Calculated properties

We ran r²SCAN on CaGd2O4 (Pnma) (at 300 K) and found that its median free path (heat carriers) is 7.1 nm, its median speed (heat carriers) is 2.4 km/s and its median lifetime (heat carriers) is 3.3 ps.
When Al5Mo7N14 (Cm) is calculated with r²SCAN, the density is 6.58 g/cm³, the energy above competing phases is 58 meV/atom, the cohesive energy is 5.72 eV/atom and the states at Fermi level is 0.07 per eV per atom.
We ran r²SCAN on Cu3PSe4 (I-42m) and found that its magnetic moment is 0.0 μB per atom.
When ZrPt3 on SiGe(001) is calculated with r²SCAN, the interface energy is 0.13 J/m².
We ran r²SCAN on Hf2Mn2CoGa (C2/m) and found that its density is 10.82 g/cm³, its energy above competing phases is 44 meV/atom, its cohesive energy is 4.79 eV/atom and its states at Fermi level is 0.64 per eV per atom.
We ran r2SCAN+rVV10 on C7H5BrO2 (P2_1/c) and found that its distance to the next valence band is 0.00 eV.
When RhTi3S6 (R-3) is calculated with r²SCAN, the field gradient Vzz (Rh) is 1.79 ×10²¹ V/m², the field gradient's asymmetry (Rh) is 0.00, the field gradient Vzz (S) is 6.13 ×10²¹ V/m², the field gradient's asymmetry (S) is 0.24, the quadrupole coupling size (S) is 10.3 MHz and the highest NQR line (S) is 5.20 MHz.
When electrons as charge carriers in BaCuAs (P-6m2) is calculated with HSE06 + spin-orbit coupling, the Seebeck coefficient at 900 K (doping 1e+18 per cm³) is 173 μV/K, the Seebeck coefficient at 900 K (doping 1e+19 per cm³) is -21 μV/K, the Seebeck coefficient at 900 K (doping 1e+20 per cm³) is -420 μV/K and the Seebeck coefficient at 900 K (doping 1e+21 per cm³) is -248 μV/K.
We ran r²SCAN on InOF (P4_12_12) and found that its hole mass (in the ab plane) is 3.2 m_e and its hole mass (along c) is 3.9 m_e.
We ran r2SCAN with HSE06 band edges on Mg on Ga's site in AgHg2GaS4 (I-42m) (in the growth that favours it most) and found that its formation energy with Fermi level at valence band top (charge +1) is 1.05 eV, its formation energy with Fermi level at valence band top (charge 0) is 1.06 eV and its formation energy with Fermi level at valence band top (charge -1) is 1.27 eV.
We ran HSE06 on AgPdIrO6 (P-31c) and found that its theoretical gap of one spin is 0.89 eV.
We ran r²SCAN on Ba4Tc3O10 (I4/mmm) and found that its volume is 14 Å³ per atom.